Calculated properties

Task: estimate the DFT (PBEsol) result for Pd4Ni2Co6Fe3 (Cm, #8) (remark: another spin order may be lower).
Answer: total magnetic moment 20.88 μB per formula unit

Q: What does DFT (r2SCAN) give for AuAg (R-3m, #166)?
A: The magnetic moment is 0.00 μB per formula unit.